{"formula": "TaCo2B4", "sg": "P42/mmc, tetragonal", "xc": "DFT (r2SCAN)", "conventional cell volume (14 atoms) [Å³]": 116.8}
{"formula": "Pb2CdSnSe4", "sg": "R3m, rhombohedral", "xc": "hybrid DFT (HSE06)", "conventional cell volume (hexagonal axes) [Å³]": 652.6, "number of formula units Z": 3}
{"formula": "YHfSbO6", "sg": "P312, trigonal", "xc": "SevenNet-0+D3(BJ) (machine-learned potential)", "unit cell volume (9 atoms) [Å³]": 119.9}
{"formula": "In5N4As", "sg": "I-4m2, tetragonal", "xc": "hybrid DFT (HSE06)", "unit cell volume [Å³]": 351.7, "number of atoms in the cell": 20}
{"formula": "Ba2SrY4O9", "sg": "R3, rhombohedral", "xc": "DFT (r2SCAN)", "unit cell volume (hexagonal axes) [Å³]": 801.1, "number of formula units Z": 3}
{"formula": "Nb6Mo", "sg": "R-3, rhombohedral", "xc": "DFT-PBEsol", "volume of the unit cell (hexagonal axes, 21 atoms) [Å³]": 359.2, "volume per atom [Å³]": 17.11}
{"formula": "MgNi2", "sg": "Fd-3m", "xc": "DFT (r2SCAN)", "cell volume [Å³]": 305.8, "number of atoms in the cell": 24}
{"formula": "TiGa2Sn2", "sg": "Immm", "xc": "DFT (r2SCAN)", "cell volume V [Å³]": 3397, "number of formula units Z": 32}
{"formula": "Ag4GaAl3", "sg": "C2/m, monoclinic", "xc": "DFT (r2SCAN)", "unit cell volume [Å³]": 265.0, "number of formula units Z": 2}
{"formula": "Mn7Pd9", "sg": "I4/mmm, tetragonal", "xc": "PET-OMat-S (machine-learned potential)", "remark": "not the ground state", "volume of the unit cell [Å³]": 484.8, "number of atoms in the cell": 32, "volume per atom [Å³]": 15.15}
{"formula": "Ta2MoCN2", "sg": "Amm2, orthorhombic", "xc": "DFT (LDA)", "volume of the conventional unit cell (12 atoms) [Å³]": 131.7, "volume per atom [Å³]": 10.98}
{"formula": "Ga2Al2NSb3", "sg": "Cm, monoclinic", "xc": "PET-OMat-S (machine-learned potential)", "conventional cell volume [Å³]": 384.5, "number of formula units Z": 2, "volume per atom [Å³]": 24.03}
{"formula": "ordered AlSb0.75P0.25", "sg": "P-43m, cubic", "xc": "MACE-MPA-0 (machine-learned potential)", "volume of the unit cell (8 atoms) [Å³]": 217.5}
{"formula": "wurtzite mercury telluride", "xc": "DFT-PBEsol", "cell volume [Å³]": 138.1, "number of atoms in the cell": 4}
{"formula": "Ti2VRh", "sg": "P4/mmm, tetragonal", "xc": "DFT (r2SCAN)", "unit cell volume [Å³]": 59.96, "number of atoms in the cell": 4}
{"formula": "AuZn2Al", "sg": "I-4m2, tetragonal", "xc": "r2SCAN+SOC", "volume of the conventional unit cell (8 atoms) [Å³]": 121.6}
{"formula": "Pt2TeSe", "sg": "P4/mmm", "xc": "DFT-PBEsol", "unit cell volume [Å³]": 77.57, "number of atoms in the cell": 4, "volume per atom [Å³]": 19.39}
{"formula": "NaSrCaInBr6", "sg": "R3", "xc": "DFT (r2SCAN)", "volume of the conventional unit cell (hexagonal axes) [Å³]": 1050, "number of atoms in the cell": 30}
{"formula": "Ca3Li2Zn2P4", "sg": "P-3m1", "xc": "DFT-PBEsol", "conventional cell volume (Z = 1) [Å³]": 204.2}
{"formula": "RbMgBiCl6", "sg": "P312, trigonal", "xc": "DFT (r2SCAN)", "volume of the unit cell [Å³]": 291.5, "number of formula units Z": 1}
{"formula": "K2CdThS4", "sg": "P2/m, monoclinic", "xc": "DFT (r2SCAN)", "cell volume (Z = 1) [Å³]": 212.8}
{"formula": "Ag7AuAl8O16", "sg": "P-6m2, hexagonal", "xc": "hybrid DFT (HSE06)", "volume of the conventional unit cell (Z = 1) [Å³]": 353.6}
{"formula": "WPt9In2", "sg": "P4/mmm, tetragonal", "xc": "DFT (r2SCAN)", "unit-cell volume [Å³]": 190.8, "number of atoms in the cell": 12, "volume per atom [Å³]": 15.90}
{"formula": "delafossite ScCuO2", "sg": "R-3m, rhombohedral", "xc": "hybrid DFT (HSE06)", "conventional cell volume (hexagonal axes, 12 atoms) [Å³]": 153.4}